crystal	space group	method	result
BaCuIrO5	P-1, #2	r²SCAN	Cu–O nearest-neighbor distance 1.84 Å; Ir–O nearest-neighbor distance 1.88 Å; Ba–O nearest-neighbor distance 2.67 Å
Rb2PbZn2S4	C2/m, #12	r²SCAN+rVV10	Zn–S nearest-neighbor distance 2.27 Å; Pb–S nearest-neighbor distance 2.92 Å; Rb–S nearest-neighbor distance 3.34 Å
Sc2Pt4GaAl	Amm2, #38	r²SCAN	Pt–Al nearest-neighbor distance 2.54 Å; Pt–Ga nearest-neighbor distance 2.54 Å; Sc–Pt nearest-neighbor distance 2.85 Å
Li6NiFe(CO3)2(PO4)2	Pm, #6	r²SCAN+U	C–O nearest-neighbor distance 1.28 Å; P–O nearest-neighbor distance 1.52 Å; Li–O nearest-neighbor distance 1.87 Å; Ni–O nearest-neighbor distance 2.00 Å; Fe–O nearest-neighbor distance 2.01 Å
C7H11N3O	P2_1/m, #11	r²SCAN+rVV10	C–H nearest-neighbor distance 1.08 Å; C–N nearest-neighbor distance 1.19 Å; C–O nearest-neighbor distance 1.21 Å
VZn	P4/mmm, #123	r²SCAN	shortest V–V bond length 2.60 Å; shortest Zn–Zn bond length 2.60 Å
anhydrous carnotite (KUVO6)	-	r²SCAN	V–O nearest-neighbor distance 1.61 Å; U–O nearest-neighbor distance 1.80 Å; K–O nearest-neighbor distance 2.77 Å
Sc3Ir2Cu	P4/mmm, #123	r²SCAN	Sc–Ir nearest-neighbor distance 2.77 Å; Sc–Cu nearest-neighbor distance 2.81 Å
Ba2InMoO6	R-3m, #166	r²SCAN+U	Mo–O nearest-neighbor distance 1.96 Å; In–O nearest-neighbor distance 2.07 Å; Ba–O nearest-neighbor distance 2.85 Å
Na2PtTeO6	P-31c, #163	r²SCAN	Te–O nearest-neighbor distance 1.96 Å; Pt–O nearest-neighbor distance 2.01 Å; Na–O nearest-neighbor distance 2.27 Å
Pd6PtGe2	R-3m, #166	r²SCAN	Pd–Ge nearest-neighbor distance 2.44 Å; Pt–Ge nearest-neighbor distance 2.51 Å; Pd–Pt nearest-neighbor distance 2.64 Å
FeRh4IrPt2	P2/m, #10	r²SCAN	Fe–Rh nearest-neighbor distance 2.62 Å; Rh–Ir nearest-neighbor distance 2.64 Å; shortest Pt–Pt bond length 2.70 Å
NdRhH6	R-3m, #166	r²SCAN	Rh–H nearest-neighbor distance 1.64 Å; Nd–H nearest-neighbor distance 2.52 Å
BaPd2Bi2	I4/mmm, #139	r²SCAN+rVV10	Pd–Bi nearest-neighbor distance 2.74 Å; Ba–Pd nearest-neighbor distance 3.73 Å
MnNb4Te8	P6_3/mmc, #194	r²SCAN+rVV10	Nb–Te nearest-neighbor distance 2.77 Å; Mn–Te nearest-neighbor distance 2.79 Å
SrCuNi2F8	Cmmm, #65	r²SCAN+U	Cu–F nearest-neighbor distance 1.94 Å; Ni–F nearest-neighbor distance 2.00 Å; Sr–F nearest-neighbor distance 2.34 Å
Ba2InSn3	Fmmm, #69	r²SCAN	In–Sn nearest-neighbor distance 2.82 Å; Ba–Sn nearest-neighbor distance 3.68 Å
La3CuN3	P4/mmm	r²SCAN	Cu–N nearest-neighbor distance 1.87 Å; La–N nearest-neighbor distance 2.49 Å
SrCuIn2	Cmcm	r²SCAN	Cu–In nearest-neighbor distance 2.70 Å; Sr–Cu nearest-neighbor distance 3.24 Å
CsKAs2	Amm2, #38	r²SCAN+rVV10	shortest As–As bond length 2.52 Å; K–As nearest-neighbor distance 3.49 Å; Cs–As nearest-neighbor distance 3.60 Å
Co4Ni15Ir	P4/mmm	r²SCAN	Co–Ni nearest-neighbor distance 2.45 Å; shortest Ni–Ni bond length 2.45 Å; Ni–Ir nearest-neighbor distance 2.51 Å
LaMgPd2Al	I-4m2, #119	r²SCAN	Mg–Pd nearest-neighbor distance 2.61 Å; Pd–Al nearest-neighbor distance 2.61 Å; La–Pd nearest-neighbor distance 3.27 Å
CaZn6Ga6	Immm, #71	r²SCAN	shortest Ga–Ga bond length 2.60 Å; shortest Zn–Zn bond length 2.64 Å; Zn–Ga nearest-neighbor distance 2.66 Å; Ca–Ga nearest-neighbor distance 3.15 Å
Mg2TiPt3	P4/mmm	r²SCAN	Mg–Pt nearest-neighbor distance 2.72 Å; Ti–Pt nearest-neighbor distance 2.73 Å
Y2MgRh3	P-3m1, #164	r²SCAN	Y–Rh nearest-neighbor distance 2.76 Å; Mg–Rh nearest-neighbor distance 2.77 Å
Ta6Cr3Fe3C2	Imm2, #44	r²SCAN	Ta–C nearest-neighbor distance 2.16 Å; shortest Cr–Cr bond length 2.42 Å; Cr–Fe nearest-neighbor distance 2.43 Å
LaRhP	P6_3/mmc, #194	r²SCAN	Rh–P nearest-neighbor distance 2.38 Å; La–Rh nearest-neighbor distance 3.18 Å
Ta2Co5AlB2	P4/mbm, #127	r²SCAN	Co–B nearest-neighbor distance 2.05 Å; Co–Al nearest-neighbor distance 2.47 Å; Ta–B nearest-neighbor distance 2.48 Å
Rb2K3InBr6	C2/m	r²SCAN+rVV10	K–Br nearest-neighbor distance 3.25 Å; In–Br nearest-neighbor distance 3.33 Å; Rb–Br nearest-neighbor distance 3.37 Å
Na2CdGe2S6	Cc	r²SCAN	Ge–S nearest-neighbor distance 2.16 Å; Cd–S nearest-neighbor distance 2.53 Å; Na–S nearest-neighbor distance 2.81 Å
RbAgNdCl5	C2/c	r²SCAN+rVV10	Ag–Cl nearest-neighbor distance 2.57 Å; Nd–Cl nearest-neighbor distance 2.72 Å; Rb–Cl nearest-neighbor distance 3.20 Å
YZn10Al2	Fmmm, #69	r²SCAN	shortest Zn–Zn bond length 2.53 Å; Zn–Al nearest-neighbor distance 2.59 Å; Y–Zn nearest-neighbor distance 3.09 Å